A neutral C vacancy in Y3SnC [Pm-3m] (C-rich) was studied in r2SCAN, where its formation enthalpy equals 2.33 eV.

Within PET-OMAD-S (machine-learned potential), tetragonal CaMoSe4 [I41/a, #88] is found to have a lowest zone-centre optic mode frequency (negative when imaginary) of 20.55 cm^-1.

Ag3MnO4 [C2/c] was studied in r2SCAN+U, where its C11 equals 68.8 GPa, its C12 equals 65.1 GPa, its C13 equals 68.6 GPa, its C22 equals 99.3 GPa, its C23 equals 82.0 GPa and its C33 equals 128 GPa.

a MoTa/ZrO2 gate stack was studied in r2SCAN (remark: a learned potential made the glass), where its separated-electrode WF equals 4.079 eV and its unrelaxed W_sep equals 3.239 J m⁻².

Within r2SCAN, La3Rh2In3 [P-62m] is found to have a B0 of 71 GPa.

Within r2SCAN, β-tellurium trioxide (at 600 kelvin) is found to have a median mean free path of heat-carrying phonons of 42 nm, a thermal-conductivity-weighted median phonon group velocity of 4.9 km/s and a median phonon lifetime (heat-carrying modes) of 9.1 ps.

orthorhombic Sr3Cu6Ga5 [Immm, #71] was studied in r2SCAN, where its interband contribution to ε2 at 3 eV equals 8.6 and its interband contribution to ε2 at 5 eV equals 5.0.

amorphous La-doped TiO2 (18 cation % La) was studied in r2SCAN+rVV10 (remark: a learned potential made the glass; this method failed its lab check; its conductivities tend to be low), where its Allen-Feldman thermal conductivity at 600 K equals 1.25 W/(m·K).

Interstitial Cu in amorphous LaAlO3 was studied in HSE06 (remark: this method failed its lab check; a learned potential made the glass), where its SD of the (+2/+1) level above EV over sites equals 0.48 eV, its SD of the (+1/0) level above EV over sites equals 0.14 eV, its SD of the (0/-1) level above EV over sites equals 0.23 eV and its SD of the (+1/-1) level above EV over sites equals 0.11 eV.

Within r2SCAN with spin–orbit coupling, p-type conduction in alpha-PbO2-type tin dioxide [Pbcn, #60] is found to have a Seebeck coefficient S at T = 600 K and doping concentration 1e+18 cm⁻³ of 902 μV/K, a Seebeck coefficient S at T = 600 K and doping concentration 1e+19 cm⁻³ of 704 μV/K, a Seebeck coefficient S at T = 600 K and doping concentration 1e+20 cm⁻³ of 505 μV/K and a Seebeck coefficient S at T = 600 K and doping concentration 1e+21 cm⁻³ of 309 μV/K.

monoclinic Ag2AuSbTe4 [P2/m, #10] was studied in r2SCAN+rVV10, where its reflectance (λ = 450 nm) equals 62 %, its reflectance (λ = 550 nm) equals 62 %, its reflectance (λ = 633 nm) equals 57 % and its reflectance (λ = 650 nm) equals 57 %.

Within HSE06, rhombohedral Pb5HgSSe5 [R3, #146] is found to have a computed minimum vertical band gap of 1.826 eV.